formula  symmetry  functional  remark  result
monoclinic scandium copper vanadium oxide (ScCuV₂O₇)  C2  r²SCAN-L  -  unit cell volume 280.4 Å³; number of formula units Z 2
tetragonal strontium tantalum oxide (Sr₂TaO₄)  I4/mmm  PBEsol  -  volume of the conventional unit cell 200.7 Å³; number of atoms in the cell 14
tetragonal Dy-Hg compound Dy₂Hg₃  I4/mmm  r2SCAN  -  cell volume V 243.4 Å³; number of atoms in the cell 10
CrMoPd8  P4/m  r²SCAN+rVV10  not the ground state  unit-cell volume (Z = 1) 146.3 Å³